## Zr10Si3Sb3 in P-62m
r2SCAN meta-GGA results
Zr 4d orbital occupancy per atom: 3.2
Zr 4d-band center vs. E_F (occupied states): -2.11 eV
Si 3p orbital occupancy per atom: 3.1
Si 3p-band center vs. E_F (occupied states): -2.93 eV
Sb 5s orbital occupancy per atom: 1.4
Sb 5s-band center vs. E_F (occupied states): -10.72 eV

## tetragonal SrO2 (001)/rhombohedral NaInSe2 (10-14) heterojunction
r²SCAN+rVV10 with HSE06 band edges results
valence band step from NaInSe2 to SrO2: -0.54 eV
conduction band step from NaInSe2 to SrO2: 2.38 eV

## La3TaO7 in C222_1
DFT (PBEsol) results
remark: without LO-TO splitting
maximum zone-center phonon frequency (no LO-TO splitting): 807 cm⁻¹

## ScMgZnGa in F-43m
r2SCAN meta-GGA results
Drude plasma energy ħΩ_p: 4.45 eV
Fermi velocity v_F (rms): 7.23 ×10⁵ m/s
product of electrical resistivity ρ and carrier mean free path λ: 18.9 ×10⁻¹⁶ Ω m²

## NaKSeS in P3m1
DFT (PBEsol) results
min. optical phonon freq. at Γ (imag. as negative): 41.35 cm⁻¹
direction-averaged optical dielectric constant: 4.745
mean long-wavelength refractive index: 2.178

## CsPbBr2Cl in Cmc2_1
PET-OMat-S (machine-learned potential) results
volume per atom: 39 Å³/atom

## Hg2Mg2STe2Se in Amm2
PET-OMat-S (machine-learned potential) results
bulk modulus K: 39 GPa

## Pt6InGe in P4/mmm
r2SCAN meta-GGA results
interband imaginary permittivity ε″ at 3 eV: 20
interband imaginary permittivity ε″ at 5 eV: 7.9

## Ga4Al2AsSb5 in P3m1, Sn substituting for Sb (site 3 of 5), 1 in 20
M06-SX results
remark: doubtful
net spin magnetic moment per cell: 0.000 μB
maximum spin magnetic moment on a single atom: 0.000 μB

## TiTaMoAl(110) slab in P4mm, 9.2-Å-thick slab
PET-MAD-S 1.6 (machine-learned potential) results
surface energy γ: 2.4 J m-2

## AgCu2SbTe4(123) slab in I-4
r²SCAN+rVV10 results
surface energy γ: 0.4 J m-2

## m-ZrO2, Ca_Zr-Sc_Zr
r2SCAN meta-GGA results
remark: the host may rearrange around Ca_Zr–Sc_Zr(-1)
metastable E(-/2-) - E_VBM: 1.06 eV